At the r2SCAN level, FePd2Au in R3m shows a site moments (Fe) of 3.33 μB.

At the r²SCAN+U level, NaPb2PuCl8 in P2/m shows a site moments (Pu) of 4.73 μB.

According to r2SCAN, Rb2SrZn3F12 in R-3m, #166 has a site moments (Zn) of 0.22 μB.

At the r2SCAN level, SrMgPdGa in R3m shows a site moments (Pd) of 0.03 μB and a site moments (Ga) of 0.05 μB.

According to r2SCAN, Fe2Co3Ni4 in C2/m, #12 has a site moments (Fe) of 3.03 μB.

At the r2SCAN level, Rb2BaAcF8 in I-4m2 shows a site moments (F) of 0.13 μB.

According to r²SCAN+U+rVV10, Cs2VIBr5 in I4mm has a site moments (V) of 1.11 μB and a site moments (I) of -0.04 μB.

According to r2SCAN, Co2Ni in C2/m, #12 has a site moments (Ni) of 0.72 μB.

According to r2SCAN, Zr2Co5AlB2 in P4/mbm has a site moments (Zr) of -0.09 μB and a site moments (B) of -0.04 μB.

At the r2SCAN level, Mn4Ir2GaSi in P-4m2, #115 shows a site moments (Ir) of 0.08 μB and a site moments (Si) of 0.04 μB.

At the r2SCAN level, Y2CoPd in P4/mmm, #123 shows a site moments (Y) of -0.13 μB, a site moments (Co) of 1.53 μB and a site moments (Pd) of 0.04 μB.

According to r²SCAN+U, Na3CeI6 in C2, #5 has a site moments (Ce) of 1.03 μB.

According to r²SCAN+U, Cu3Cr2O8 in P-1 has a site moments (Cr) of -0.66 μB.

According to r2SCAN, EuInN in P4/nmm, #129 has a site moments (Eu) of 6.45 μB and a site moments (N) of -0.16 μB.

According to r²SCAN+U, CsRb2CeCl6 in P21/c, #14 has a site moments (Ce) of 0.99 μB.

According to r²SCAN+rVV10, LaHgTc2O8 in P-3m1, #164 has a site moments (Tc) of 0.20 μB.

At the r²SCAN+rVV10 level, KAgPuTeSe2 in P21/m, #11 shows a site moments (Te) of -0.07 μB.

At the r2SCAN level, La2CoPt3As4 in P-4m2 shows a site moments (La) of -0.05 μB and a site moments (Co) of 1.67 μB.

According to r2SCAN, Mn2Ni2GeSi in Pmc21 has a site moments (Ge) of -0.11 μB and a site moments (Si) of -0.11 μB.

At the r²SCAN+rVV10 level, C10H10FeN4O10 in P-1, #2 shows a site moments (Fe) of 3.45 μB.

At the r²SCAN+U level, EuVSi2O7 in C2, #5 shows a site moments (Eu) of 6.15 μB and a site moments (V) of 1.34 μB.

At the r2SCAN level, Sc4FeGa12 in Im-3m shows a site moments (Fe) of 2.02 μB.

According to r²SCAN+rVV10, CuMnTe4 in P21/c, #14 has a site moments (Cu) of -0.08 μB and a site moments (Mn) of 4.21 μB.

According to r²SCAN+rVV10, CeAg3I8 in R-3m, #166 has a site moments (Ag) of 0.08 μB.

At the r²SCAN+U+rVV10 level, TlPbCo2Br8 in R-3 shows a site moments (Co) of 2.58 μB.

According to r2SCAN, Ni2Pt5Cu2 in C2/m, #12 has a site moments (Ni) of 0.99 μB and a site moments (Cu) of 0.03 μB.

According to r²SCAN+U+rVV10, Cs3WCl8 in Cmc21 has a site moments (W) of 0.67 μB.

At the r²SCAN+U+rVV10 level, K2CrCl6 in Fm-3m shows a site moments (Cr) of 2.06 μB and a site moments (Cl) of -0.04 μB.

At the r2SCAN level, Bi3IrO7 in Cmcm, #63 shows a site moments (Ir) of 0.29 μB.

According to r2SCAN, CuPdO3 in Cmc21 has a site moments (Cu) of 0.63 μB and a site moments (Pd) of -0.05 μB.

According to r²SCAN+rVV10, Rb3CePu3S8 in R-3m, #166 has a site moments (Ce) of 0.68 μB and a site moments (Pu) of 4.59 μB.

According to r2SCAN, YFe5B2 in Immm, #71 has a site moments (Y) of -0.19 μB and a site moments (B) of -0.22 μB.